crystal & space group & system & method & remark & result \\
\hline
pseudowollastonite-type BaGeO₃ & C2/c, No. 15 & K-for-Ba substitution (K_Ba), multiplicity 4, Wyckoff letter c, fractional position 0.25, 0.25, 0 & r²SCAN with HSE06 band edges & further charges may be stable & (0/-) CTL above the VBM 1.52 eV; (0/-) CTL below the CBM 3.89 eV \\
monoclinic B1 Ga7 N8 & Cm, No. 8 & N-on-B antisite (N_B) & r²SCAN with HSE06 band edges & - & (-/2-) CTL above the VBM 3.06 eV; (-/2-) CTL below the CBM 0.33 eV \\
tetragonal As1 O1 Y1 Zn1 & P4/nmm, No. 129 & missing As atom (v_As) & r²SCAN with HSE06 band edges & further charges may be stable & (+/-) CTL above the VBM 1.10 eV; (+/-) CTL below the CBM 0.69 eV; (-/2-) CTL above the VBM 1.27 eV; (-/2-) CTL below the CBM 0.52 eV; (2-/3-) CTL above the VBM 1.40 eV; (2-/3-) CTL below the CBM 0.39 eV \\
Hf1 O4 Zr1 & Pc, No. 7 & Y-for-Zr substitution adjacent to a Mg-for-Hf substitution (Y_Zr–Mg_Hf), ordered alloy structure & PBE0 & - & (-/3-) CTL above the VBM 1.73 eV \\
monoclinic C2 Cs1 O6 Sm1 & C2/c, No. 15 & N-for-O substitution (N_O), site (0.09, 0.38, 0.1), multiplicity 8, Wyckoff letter f & HSE & 4f levels left out & (0/-) CTL above the VBM 2.70 eV; (0/-) CTL below the CBM 3.34 eV \\
monoclinic Ca4 Nb2 O9 & P2₁/c, No. 14 & Ti-for-Nb substitution (Ti_Nb), Wyckoff position 4e at (0.33, 0.51, 0.16) & r²SCAN with HSE06 band edges & - & (2+/+) CTL above the VBM 0.94 eV; (2+/+) CTL below the CBM 4.01 eV; (+/-) CTL above the VBM 1.29 eV; (+/-) CTL below the CBM 3.66 eV \\
monoclinic O3 Se1 Sr1 & P2₁/m, No. 11 & Er-for-Sr substitution (Er_Sr) & r²SCAN with HSE06 band edges & 4f levels left out & (+/0) CTL above the VBM 3.44 eV; (+/0) CTL below the CBM 1.70 eV \\
RbBS3 & P21/c & F on S's site, site 4e at 0.06 0.7 0.87 & r²SCAN with HSE06 band edges & further charges may be stable & (+/-) CTL above the VBM 1.32 eV; (+/-) CTL below the CBM 2.15 eV \\
delafossite CuGaO₂ & - & Ni-for-Cu substitution (Ni_Cu) & HSE & - & (+/0) CTL above the VBM 0.57 eV; (+/0) CTL below the CBM 1.88 eV; (0/-) CTL above the VBM 2.38 eV; (0/-) CTL below the CBM 0.07 eV \\
ZnGa4As4S & R3m & Zn vacancy & r²SCAN with HSE06 band edges & - & (0/-) CTL above the VBM 0.04 eV; (0/-) CTL below the CBM 1.39 eV; (-/2-) CTL above the VBM 0.15 eV; (-/2-) CTL below the CBM 1.27 eV \\
triclinic Au2 K2 S4 Sn1 & P1̄, No. 2 & H interstitial (Hᵢ) & r²SCAN+rVV10 with HSE06 band edges & further charges may be stable & (+/-) CTL above the VBM 1.73 eV; (+/-) CTL below the CBM 0.94 eV \\
monoclinic O4 P1 Sb1 & P2₁/m, No. 11 & Sn-for-Sb substitution (Sn_Sb) & r²SCAN+rVV10 with HSE06 band edges & - & (+/0) CTL above the VBM 1.59 eV; (+/0) CTL below the CBM 3.87 eV; (0/-) CTL above the VBM 1.97 eV; (0/-) CTL below the CBM 3.50 eV \\
hexagonal Ba5 Cl1 O15 Re3 & P6₃cm, No. 185 & missing O atom (v_O), crystallographic site 12d, x/a = 0.13, y/b = 0.39, z/c = 0.94 & HSE & further charges may be stable & (2+/+) CTL above the VBM 2.19 eV; (2+/+) CTL below the CBM 1.91 eV; (+/0) CTL above the VBM 3.03 eV; (+/0) CTL below the CBM 1.07 eV \\
hexagonal CsCdBr₃ & - & native Br interstitial (Brᵢ) & HSE & - & (+/0) CTL above the VBM 1.42 eV; (+/0) CTL below the CBM 2.70 eV; (0/-) CTL above the VBM 1.71 eV; (0/-) CTL below the CBM 2.41 eV \\
β-Ga₂O₃ & - & Li interstitial adjacent to a Ca-for-Ga substitution (Liᵢ–Ca_Ga) & PBE0 & - & (+/0) CTL above the VBM 0.89 eV \\
orthorhombic Ge1 Mg2 Se4 & Pnma, No. 62 & Se-on-Ge antisite (Se_Ge) & HSE & - & (-/2-) CTL above the VBM 1.91 eV; (-/2-) CTL below the CBM 0.51 eV \\